Calculated properties

We ran r²SCAN on Ba2H3Br in P-3m1 (at a temperature of 300 K) and found that its κ_L is 2.5 W/mK, its isotopically pure κ_ph is 2.6 W/mK, its κ_L at 100 nm grain size is 2.2 W/mK, its thermal diffusivity of the lattice is 1.9 mm²/s, its isochoric volumetric heat capacity is 1.31 MJ/(m³ K) and its heat-capacity-weighted phonon–phonon linewidth in per cent of frequency is 3.7. We ran r²SCAN on ErMoO4Cl in C2/m (at a temperature of 300 K) and found that its κ_L is 1.8 W/mK, its isotopically pure κ_ph is 1.8 W/mK, its κ_L at 100 nm grain size is 1.6 W/mK, its thermal diffusivity of the lattice is 0.94 mm²/s, its isochoric volumetric heat capacity is 1.94 MJ/(m³ K) and its heat-capacity-weighted phonon–phonon linewidth in per cent of frequency is 4.9. We ran r²SCAN on KAl(CO3)2 in R-3 (at a temperature of 300 K) and found that its phonon thermal conductivity along the a axis is 7.2 W/mK, its κ_L,b is 7.2 W/mK and its κ_ph ∥ c is 1.7 W/mK. We ran r²SCAN+U on perovskite YTiO3 in Pnma (at a temperature of 300 K) and found that its κ_L is 6.0 W/mK, its isotopically pure κ_ph is 6.0 W/mK, its κ_L at 100 nm grain size is 4.3 W/mK, its thermal diffusivity of the lattice is 2.1 mm²/s, its isochoric volumetric heat capacity is 2.82 MJ/(m³ K) and its heat-capacity-weighted phonon–phonon linewidth in per cent of frequency is 2.0. When perite (PbBiO2Cl) (at a temperature of 300 K) is calculated with r²SCAN, the κ_L is 2.7 W/mK, the isotopically pure κ_ph is 2.7 W/mK, the κ_L at 100 nm grain size is 2.3 W/mK, the thermal diffusivity of the lattice is 1.4 mm²/s, the isochoric volumetric heat capacity is 1.87 MJ/(m³ K) and the heat-capacity-weighted phonon–phonon linewidth in per cent of frequency is 3.8. We ran r²SCAN on CaScS2F in P4/nmm (at a temperature of 300 K) and found that its phonon thermal conductivity along the a axis is 8.3 W/mK, its κ_L,b is 8.3 W/mK and its κ_ph ∥ c is 3.8 W/mK. When Sr2Zr7O16 in R-3 (at 600 K) is calculated with r²SCAN, the phonon thermal conductivity along the a axis is 3.2 W/mK, the κ_L,b is 3.2 W/mK and the κ_ph ∥ c is 3.6 W/mK. We ran r²SCAN+rVV10 on K3Y2ScS6 in C2/m (at 300 K) and found that its phonon thermal conductivity along the a axis is 5.0 W/mK, its κ_L,b is 4.4 W/mK and its κ_ph ∥ c is 3.1 W/mK. When Ga2SeS2 in Imm2 (at a temperature of 600 K) is calculated with r²SCAN, the κ_L is 4.7 W/mK, the isotopically pure κ_ph is 4.7 W/mK, the κ_L at 100 nm grain size is 3.3 W/mK, the thermal diffusivity of the lattice is 2.7 mm²/s, the isochoric volumetric heat capacity is 1.76 MJ/(m³ K) and the heat-capacity-weighted phonon–phonon linewidth in per cent of frequency is 2.2. We ran r²SCAN on delafossite LuAgO2 in R-3m (at 300 K) and found that its κ_L is 12 W/mK, its isotopically pure κ_ph is 12 W/mK, its κ_L at 100 nm grain size is 7.5 W/mK, its thermal diffusivity of the lattice is 5.5 mm²/s, its isochoric volumetric heat capacity is 2.22 MJ/(m³ K) and its heat-capacity-weighted phonon–phonon linewidth in per cent of frequency is 2.3. When AgGaGeO4 in I-4 (at a temperature of 300 K) is calculated with r²SCAN, the phonon thermal conductivity along the a axis is 2.7 W/mK, the κ_L,b is 2.7 W/mK and the κ_ph ∥ c is 2.1 W/mK. When CaPtO3 in Cmcm (at 300 K) is calculated with r²SCAN, the κ_L is 27 W/mK, the isotopically pure κ_ph is 27 W/mK, the κ_L at 100 nm grain size is 16 W/mK, the thermal diffusivity of the lattice is 9.8 mm²/s, the isochoric volumetric heat capacity is 2.74 MJ/(m³ K) and the heat-capacity-weighted phonon–phonon linewidth in per cent of frequency is 0.72.